[hybrid DFT (HSE06)] Na₃SH (Pm-3m): unit cell volume (5 atoms) = 84.85 Å³
[DFT (PBEsol)] Ga₅N₃As₂ (R3m): unit-cell volume (hexagonal axes, 30 atoms) = 461.9 Å³
[optPBE-vdW] BaMgLa2O5 (Immm): conventional cell volume (18 atoms) = 285.4 Å³, volume per atom = 15.85 Å³
[r2SCAN+rVV10] YCuTeS (P3m1): unit-cell volume (Z = 1) = 96.64 Å³, volume per atom = 24.16 Å³
[hybrid DFT (HSE06)] V₄W₂ZrHfGe₄ (I4mm): unit cell volume = 367.4 Å³, number of formula units Z = 2
[DFT (r2SCAN)] Na₂IO₄H (Pmn2₁): volume of the unit cell = 213.1 Å³, number of formula units Z = 2
[DFT (r2SCAN)] VBiCs₂O₆ (P2₁/m): unit cell volume (Z = 2) = 409.0 Å³, volume per atom = 20.45 Å³
[SevenNet-l3i5 (machine-learned potential)] InSc₃N₄ (Cmmm): unit-cell volume = 191.2 Å³, number of formula units Z = 2, volume per atom = 11.95 Å³
[DFT (r2SCAN)] La2Sc2CSb2 (I4/mmm): unit cell volume = 348.7 Å³, number of atoms in the cell = 14
[PET-OMat-S (machine-learned potential)] Sn₄Pt (Ccce): volume of the unit cell (Z = 4) = 496.8 Å³, volume per atom = 24.84 Å³
[rigid-ion Morse (force field)] TiMg₂GeO₆ (C2/m): unit cell volume = 194.8 Å³, number of formula units Z = 2
[HISS+SOC] V5Pb (Cmmm): volume of the conventional unit cell (Z = 2) = 173.7 Å³